Simulation summary

CuNi6Os (P4/mmm, no. 123) was studied in MACE-MPA-0 (machine-learned potential), where its unit cell volume (8 atoms) equals 91.92 Å³ and its volume per atom equals 11.49 Å³.
Within optB88-vdW, TaSSe (R3m, no. 160) is found to have a unit cell volume (hexagonal axes) of 191.4 Å³ and a number of atoms in the cell of 9.
Co3NiSe7S (Cm) was studied in rVV10, where its cell volume V equals 443.5 Å³ and its number of atoms in the cell equals 24.
Within PET-MAD-S 1.6 (machine-learned potential), yttrium thiophosphate (I-4, no. 82) is found to have a unit-cell volume (12 atoms) of 292.1 Å³.
Zr2SrBa2O7 (I4/mmm, no. 139) was studied in r2SCAN, where its volume of the unit cell (24 atoms) equals 378.7 Å³.
Cu2NiMn (I4/mmm, no. 139) was studied in PBEsol, where its unit-cell volume equals 91.48 Å³ and its number of formula units Z equals 2.
Within r2SCAN, Na2RbH3 (Immm, no. 71) is found to have a unit cell volume (12 atoms) of 220.1 Å³.
Within r2SCAN+rVV10, V8MgO20 (P-1, no. 2) is found to have a cell volume V (29 atoms) of 358.7 Å³ and a volume per atom of 12.37 Å³.
Ga2SeS (P-6m2, no. 187) was studied in PBE+D3(BJ), where its volume of the unit cell equals 183.3 Å³ and its number of formula units Z equals 2.
Mn8Er3B6 (Fmmm, no. 69) was studied in PBE, where its unit cell volume equals 809.9 Å³ and its number of atoms in the cell equals 68.
Zn5BeS4Te2 (P3m1, no. 156) was studied in PBEsol, where its volume of the conventional unit cell equals 252.3 Å³ and its number of atoms in the cell equals 12.
Within SevenNet-0 (machine-learned potential), A15 Cr3Rh (Pm-3n) is found to have a volume of the unit cell (Z = 2) of 99.70 Å³ and a volume per atom of 12.46 Å³.
Within optPBE-vdW, ZnBeGe2As4 (I-42m, no. 121) is found to have a unit-cell volume of 354.4 Å³ and a number of atoms in the cell of 16.
Within HSE06, MgSrS2O8 (P-3m1, no. 164) is found to have a cell volume (Z = 1) of 158.3 Å³.
Within r2SCAN, aluminum fluoride (Cmmm, no. 65) is found to have a unit cell volume of 440.3 Å³ and a number of atoms in the cell of 32.
SrCl3 (R-3m) was studied in PBE, where its unit cell volume (hexagonal axes, Z = 3) equals 300.6 Å³ and its volume per atom equals 25.05 Å³.